Pt₂Zn₂Ga [P3̄m1] / DFT-r2SCAN / average partial charge on platinum by Bader partitioning: -0.97 e / average partial charge on zinc by Bader partitioning: 0.57 e / average partial charge on gallium by Bader partitioning: 0.81 e
Fe₂PtO₆ [Pnnm] / r²SCAN+U / ħω_p: 0.64 eV / square root of the mean-square Fermi velocity: 0.91 ×10⁵ m/s / resistivity–mean free path product (ρλ): 118 ×10⁻¹⁶ Ω m² / minimum plasma energy ħω_p: 0.38 eV / maximum Drude plasma frequency: 0.83 eV / figure of merit ρλ along the optimal transport axis: 70.6 ×10⁻¹⁶ Ω m²
TiCoPd₂ [P4/mmm] / r²SCAN + SOC / μ_orb of Co (spins ∥ c): 0.063 μ_B / μ_orb of Pd (spins ∥ c): 0.008 μ_B / μ_orb of Ti (spins ∥ a): -0.008 μ_B / μ_orb of Co (spins ∥ a): 0.061 μ_B
TiSe₂Cl₂ [P1̄] / PBEsol+DMFT / highest long-lived on-site d-electron moment in the paramagnetic (PM) phase: 0.032 μ_B / maximum instantaneous local moment of a d shell: 1.398 μ_B
Cu₂Al₂Te₃S [C2] / DFT-r2SCAN / NLO coefficient d_powder: 17.1 pm/V / largest second-harmonic generation d coefficient for all-parallel polarisations: 28.6 pm/V / nonlinear optical Miller delta δ_M: 0.048 pm/V
wurtzite SiC / r²SCAN+rVV10 / ρ: 3.23 g/cc / decomposition energy (negative if stable): -319 meV/atom / cohesive energy: 6.58 eV/atom [measured: density = 3.18 g/cm³ (α (2H), single crystal, whiskers); SiC (zincblende, F-43m): cohesive energy = 6.15 eV per atom]
NbW₅Mo [Fmm2], (010)-plane biaxial strain: -1% / DFT-PBEsol / volume: 15.7 A^3/atom
CaGdO(BO₃) [Pnma] / DFT-r2SCAN / volume: 13.2 A^3/atom
YAl₀.₅V₀.₅O₃ [Pnma], random alloy / DFT-HSE06 / computed band gap: 2.65 eV
NaSnSb [R3m] / DFT-PBEsol / ΔE_f: -0.23 eV/atom
C₁₂H₁₂Dy₂N₂O₁₆ (101̄) [P1̄], H (out of HO) termination above H (out of DyH), a half-occupied layer of O, H, O, a half-occupied layer of O, Dy (out of DyH), 2 C, O (out of HO) and H, from the bulk band edges / DFT-HSE06 (remark: 4f levels left out) / CBM depth below vacuum: 3.03 eV
ZnMoF₆ [P4/mmm], P4/mmm site ordering, fraction of unlike pairs = 33% / PBEsol+DMFT / highest long-lived on-site d-electron moment in the paramagnetic (PM) phase: 2.765 μ_B / maximum instantaneous local moment of a d shell: 2.898 μ_B
UTa2O8 [C2/m] / DFT-r2SCAN / CBM effective mass: 47.00 mₑ
delafossite CuRhO₂ / r²SCAN+U / ρ: 7.02 g/cc / decomposition energy (negative if stable): -50 meV/atom
GaAsO₄ [C222₁], for T = 600 K / DFT-r2SCAN / C_V: 2.50 MJ/(m³ K)
cubic BaNbO₃ / DFT-r2SCAN / mean Ba Bader volume: 21.3 Å³ / mean Nb Bader volume: 10.0 Å³ / mean O Bader volume: 12.6 Å³